Computed values

Q: What does PBEsol+DMFT at 600 K with a fixed double counting give for TiNb5C4 in C2/m?
A: The magnetic ions' share of the states at the poorer edge of the gap by DMFT, taken as 0 if there is no gap or a wide band sets it is 0.00 % and the electronic heat capacity coefficient by DMFT is 12 mJ/(mol K²).

Task: estimate the PBEsol+DMFT at 600 K with a fixed double counting result for Sc12Co6Al in Im-3.
Answer: magnetic ions' share of the states at the poorer edge of the gap by DMFT, taken as 0 if there is no gap or a wide band sets it 0.00 % and electronic heat capacity coefficient by DMFT 46 mJ/(mol K²)

Task: estimate the PBEsol+DMFT at 600 K with a fixed double counting result for monoclinic Ti$_6$VMn$_6$Fe$_2$Ga$_2$Si in C2/m, monoclinic (double counting: fixed, bands: pbesol, kelvin: 600).
Answer: magnetic ions' share of the states at the poorer edge of the gap by DMFT, taken as 0 if there is no gap or a wide band sets it 0.00 % and electronic heat capacity coefficient by DMFT 97 mJ/(mol K²)

Q: What does r2SCAN+DMFT at 600 K with a fixed double counting give for tetragonal V$_3$Mn$_6$C in I4/mmm, tetragonal (double counting: fixed, bands: r2scan, kelvin: 600)?
A: The magnetic ions' share of the states at the poorer edge of the gap by DMFT, taken as 0 if there is no gap or a wide band sets it is 0.00 % and the electronic heat capacity coefficient by DMFT is 66 mJ/(mol K²).

Task: estimate the PBEsol+DMFT at 600 K with a fixed double counting result for A15 V$_3$Ir in Pm$\bar{3}$n, cubic.
Answer: magnetic ions' share of the states at the poorer edge of the gap by DMFT, taken as 0 if there is no gap or a wide band sets it 0.00 % and electronic heat capacity coefficient by DMFT 7.76 mJ/(mol K²)

Task: estimate the r2SCAN+DMFT at 600 K with a fixed double counting result for Nb6Co16Ge7 in Fm-3m.
Answer: magnetic ions' share of the states at the poorer edge of the gap by DMFT, taken as 0 if there is no gap or a wide band sets it 0.00 % and electronic heat capacity coefficient by DMFT 107.0 mJ/(mol K²)

Task: estimate the PBEsol+DMFT at 600 K with a fixed double counting result for tetragonal NdTiGe in P4/nmm, tetragonal (double counting: fixed, bands: pbesol, kelvin: 600) (remark: 4f levels left out).
Answer: magnetic ions' share of the states at the poorer edge of the gap by DMFT, taken as 0 if there is no gap or a wide band sets it 0.00 % and electronic heat capacity coefficient by DMFT 13.32 mJ/(mol K²)

Task: estimate the PBEsol+DMFT at 600 K result for Co2HfO6 in P-31m (double counting: following, bands: pbesol, kelvin: 600).
Answer: magnetic ions' share of the states at the poorer edge of the gap by DMFT, taken as 0 if there is no gap or a wide band sets it 0.00 % and electronic heat capacity coefficient by DMFT 85.5 mJ/(mol K²)

Task: estimate the PBEsol+DMFT at 600 K with a fixed double counting result for monoclinic Ti$_3$W in P2$_1$/m, monoclinic.
Answer: magnetic ions' share of the states at the poorer edge of the gap by DMFT, taken as 0 if there is no gap or a wide band sets it 0.00 % and electronic heat capacity coefficient by DMFT 17.52 mJ/(mol K²)

Task: estimate the r2SCAN+DMFT at 600 K with a fixed double counting result for rhombohedral Mg$_2$Ti$_5$C$_3$ in R$\bar{3}$m, rhombohedral.
Answer: magnetic ions' share of the states at the poorer edge of the gap by DMFT, taken as 0 if there is no gap or a wide band sets it 0.00 % and electronic heat capacity coefficient by DMFT 11.3 mJ/(mol K²)

Q: What does PBEsol+DMFT at 600 K with a fixed double counting give for cubic Sc$_{12}$Co$_6$Sb in Im$\bar{3}$, cubic?
A: The magnetic ions' share of the states at the poorer edge of the gap by DMFT, taken as 0 if there is no gap or a wide band sets it is 0.00 % and the electronic heat capacity coefficient by DMFT is 35.0 mJ/(mol K²).

Q: What does r2SCAN+DMFT at 600 K with a fixed double counting give for hexagonal Ti$_2$FeZn$_3$ in P6$_3$/mmc, hexagonal (double counting: fixed, bands: r2scan, kelvin: 600)?
A: The magnetic ions' share of the states at the poorer edge of the gap by DMFT, taken as 0 if there is no gap or a wide band sets it is 0.00 % and the electronic heat capacity coefficient by DMFT is 35.4 mJ/(mol K²).

Q: What does PBEsol+DMFT at 600 K with a fixed double counting give for FeB-type TiB?
A: The magnetic ions' share of the states at the poorer edge of the gap by DMFT, taken as 0 if there is no gap or a wide band sets it is 0.00 % and the electronic heat capacity coefficient by DMFT is 2.74 mJ/(mol K²).
As measured, it has a Sommerfeld coefficient of 2.96 mJ/(mol K²).

Q: What does PBEsol+DMFT at 600 K with a fixed double counting give for tetragonal MgTi$_4$Co$_5$ in P4/mmm, tetragonal?
A: The magnetic ions' share of the states at the poorer edge of the gap by DMFT, taken as 0 if there is no gap or a wide band sets it is 0.00 % and the electronic heat capacity coefficient by DMFT is 42.2 mJ/(mol K²).

Task: estimate the PBEsol+DMFT at 600 K with a fixed double counting result for V3Zn2N in P4132 (double counting: fixed, bands: pbesol, kelvin: 600).
Answer: magnetic ions' share of the states at the poorer edge of the gap by DMFT, taken as 0 if there is no gap or a wide band sets it 0.00 % and electronic heat capacity coefficient by DMFT 6 mJ/(mol K²)

Q: What does PBEsol+DMFT at 600 K with a fixed double counting give for Nb$_2$GaC MAX phase?
A: The magnetic ions' share of the states at the poorer edge of the gap by DMFT, taken as 0 if there is no gap or a wide band sets it is 0.00 % and the electronic heat capacity coefficient by DMFT is 4.52 mJ/(mol K²).

Task: estimate the PBEsol+DMFT at 600 K with a fixed double counting result for orthorhombic SrNi$_2$As$_4$ in Fddd, orthorhombic.
Answer: magnetic ions' share of the states at the poorer edge of the gap by DMFT, taken as 0 if there is no gap or a wide band sets it 0.00 % and electronic heat capacity coefficient by DMFT 7.84 mJ/(mol K²)

Task: estimate the PBEsol+DMFT at 600 K with a fixed double counting result for ZrTiVMn3 in P63mc (double counting: fixed, bands: pbesol, kelvin: 600).
Answer: magnetic ions' share of the states at the poorer edge of the gap by DMFT, taken as 0 if there is no gap or a wide band sets it 0.00 % and electronic heat capacity coefficient by DMFT 25.2 mJ/(mol K²)

Task: estimate the PBEsol+DMFT at 600 K with a fixed double counting result for trigonal Co$_2$Ga$_3$ in P$\bar{3}$m1, trigonal (double counting: fixed, bands: pbesol, kelvin: 600).
Answer: magnetic ions' share of the states at the poorer edge of the gap by DMFT, taken as 0 if there is no gap or a wide band sets it 0.00 % and electronic heat capacity coefficient by DMFT 17.0 mJ/(mol K²)

Task: estimate the PBEsol+DMFT at 600 K with a fixed double counting result for hexagonal Ti$_2$SbP in P6$_3$/mmc, hexagonal.
Answer: magnetic ions' share of the states at the poorer edge of the gap by DMFT, taken as 0 if there is no gap or a wide band sets it 0.00 % and electronic heat capacity coefficient by DMFT 3.84 mJ/(mol K²)

Q: What does r2SCAN+DMFT at 600 K with a fixed double counting give for CoNi3Be4 in Cmmm (double counting: fixed, bands: r2scan, kelvin: 600)?
A: The magnetic ions' share of the states at the poorer edge of the gap by DMFT, taken as 0 if there is no gap or a wide band sets it is 0.00 % and the electronic heat capacity coefficient by DMFT is 3.2 mJ/(mol K²).

Q: What does PBEsol+DMFT at 600 K with a fixed double counting give for tetragonal CaFe$_4$Al$_8$ in I4/mmm, tetragonal?
A: The magnetic ions' share of the states at the poorer edge of the gap by DMFT, taken as 0 if there is no gap or a wide band sets it is 0.00 % and the electronic heat capacity coefficient by DMFT is 131.7 mJ/(mol K²).

Q: What does PBEsol+DMFT at 600 K with a fixed double counting give for tetragonal Ti$_2$NbZn in P4/mmm, tetragonal (double counting: fixed, bands: pbesol, kelvin: 600)?
A: The magnetic ions' share of the states at the poorer edge of the gap by DMFT, taken as 0 if there is no gap or a wide band sets it is 0.00 % and the electronic heat capacity coefficient by DMFT is 16.52 mJ/(mol K²).

Q: What does PBEsol+DMFT at 600 K with a fixed double counting give for monoclinic Tb$_4$Mg$_3$Co$_2$ in P2/m, monoclinic (remark: 4f levels left out)?
A: The magnetic ions' share of the states at the poorer edge of the gap by DMFT, taken as 0 if there is no gap or a wide band sets it is 0.00 % and the electronic heat capacity coefficient by DMFT is 25.11 mJ/(mol K²).